DFT results

When Cu(111) on top of ZnF2(110) is calculated with r2SCAN+rVV10 with HSE06 band edges, the electron injection barrier is 1.38 eV.
When the (11-20) surface of hexagonal ZrHf (space group P-6m2, No. 187) is calculated with DFT (r2SCAN), the surface formation energy is 1.87 J m-2.
When Ga(111) [Cmce] deposited on WS2(0001) [P6_3/mmc] is calculated with r2SCAN+rVV10, the closest atomic contact across the interface is 2.81 Å and the interfacial dipole energy is -0.05 eV.
When triclinic Ga2MnSe3S (space group P1, No. 1) is calculated with DFT (r2SCAN), the B_0 is 40 GPa.
We ran DFT (r2SCAN) on tetragonal AlCa8 (space group I4/mmm, No. 139) and found that its shear elastic modulus is 12.5 GPa, its E-modulus is 31.3 GPa, its Poisson coefficient is 0.25, its calculated density is 1.71 g/cm3, its inverse volume compressibility is 20.7 GPa and its universal anisotropy index A^U is 2.2.
We ran hybrid DFT (HSE06) on Ga on Si's site next to interstitial Cr in diamond cubic Si (space group Fd-3m) and found that its pair binding energy for (Ga_Si-Cr_i)• from Ga_Si′ + Cr_i• + h⁺ (positive means attraction) is 0.86 eV and its pair binding energy for (Ga_Si-Cr_i)× from Ga_Si′ + Cr_i• (positive means attraction) is 0.60 eV.
We ran r2SCAN+rVV10 on tetragonal Ga2SbAs (space group I-42d, No. 122) (evaluated at temperature T = 600 K) and found that its median heat-carrier MFP is 84 nm, its median speed of heat-carrying phonons is 2.4 km/s and its median lifetime of heat-carrying phonons is 33 ps.
We ran r2SCAN+rVV10 with HSE06 band edges on MoS2(0001) [R3m]/Mg2PN3(100) [Cmc2_1] and found that its ΔE_v (MoS2 relative to Mg2PN3) is -0.460 eV and its ΔE_c (MoS2 relative to Mg2PN3) is -4.20 eV.
When triclinic MoMgLa2O6 (space group P-1, No. 2) is calculated with r2SCAN+U shifted to the HSE06 gap, the long-wavelength refractive index is 2.20, the high-frequency relative permittivity is 4.85, the RI at 589 nm is 2.28, the long-wavelength refractive-index anisotropy is 0.089, the Δn at 589 nm is 0.108 and the energy at which direct absorption first reaches 1 per micrometre is 3.46 eV.
When MnHfO3 (space group R-3) (at 300 K) is calculated with r2SCAN+U, the 50% quantile of the κ_L-weighted phonon frequency distribution for a 100 nm grain size is 72 cm⁻¹ and the 90% quantile of the κ_L-weighted phonon frequency distribution for a 100 nm grain size is 210 cm⁻¹.
We ran DFT (r2SCAN) on monoclinic Am4Cm6O19 (space group Cm, No. 8) and found that its total magnetization is 58 μB per formula unit, its magnetisation μ_0M is 1.69 T and its degree of spin polarisation at the Fermi energy is 100 %.
When Ba3Zn4Al2 (space group C2/m) is calculated with DFT (r2SCAN), the 450 nm reflectance is 47 %, the 550 nm reflectance is 49 %, the 633 nm reflectance is 56 % and the 650 nm reflectance is 56 %.
When Ca2AgZn4Si3 (space group P-4m2) is calculated with DFT (r2SCAN), the shear elastic modulus is 41.9 GPa, the E-modulus is 106 GPa, the Poisson coefficient is 0.27, the calculated density is 4.87 g/cm3, the inverse volume compressibility is 76.1 GPa and the universal anisotropy index A^U is 0.12.
When beta-gallium oxide (-2% axial strain in the [010] direction) is calculated with DFT (LDA), the calculated bandgap is 2.32 eV. When unstrained Ga2O3 (monoclinic, C2/m) is measured, the band gap is 4.9 eV.
When Bi2In2Te5 (space group P-3m1) is calculated with hybrid DFT (HSE06), the calculated bandgap is 0.00 eV.
When Cs3CuO3 (space group Pbca) is calculated with r2SCAN+U, the formation energy per atom is -1.15 eV atom⁻¹.
When cubic calcium polonide (CaPo) (space group Fm-3m, No. 225) is calculated with HSE06+D3, the calculated smallest direct gap is 2.69 eV, the calculated SOC-corrected band gap is 1.05 eV, the calculated density is 6.31 g/cm3 and the energy relative to the most stable decomposition products is -442 meV/atom. As measured, it has a density of 6.04 g/cm³ (halite type).
We ran hybrid DFT (HSE06) on trigonal ScYTeO6 (space group P-31c, No. 163) and found that its calculated bandgap is 5.35 eV.
We ran MACE-MPA-0 (machine-learned potential) on Pd4NiAu (space group P4/mmm) and found that its lowest zone-center optical phonon frequency (negative if imaginary) is 62.52 cm⁻¹.
We ran DFT (r2SCAN) on tetragonal Rh3CoY4 (space group P4/mmm, No. 123) and found that its Co-site V_zz is 1.38 ×10²¹ V/m², its EFG asymmetry parameter η at the Co site is 0.00, its magnitude of the Co quadrupole coupling constant is 14.0 MHz and its highest-frequency Co NQR line is 3.00 MHz.
When V6RhSi (space group Pm-3) is calculated with DFT (r2SCAN), the B_0 is 218 GPa.
When rhombohedral RhErSr3O6 (space group R-3c, No. 167) is calculated with DFT (r2SCAN), the rms displacement of O along c at 298 K is 0.074 Å and the root-mean-square displacement of oxygen perpendicular to the c axis at 298 K is 0.084 Å.
When CdGa2SnAs4 (space group I-42m) is calculated with HSE06+SOC, the intrinsic Seebeck coefficient at room temperature with DOS scattering is -966 uV/K, the intrinsic Seebeck coefficient at 600 K with DOS scattering is -476 uV/K and the intrinsic Seebeck coefficient at 900 K with DOS scattering is -306 uV/K.
We ran DFT (LDA) on the (001) surface of orthorhombic HgNa (space group Cmcm, No. 63) (7.7 Å thick) (remark: doubtful: it includes the strain energy of another functional's geometry) and found that its surface formation energy is 0.40 J m-2.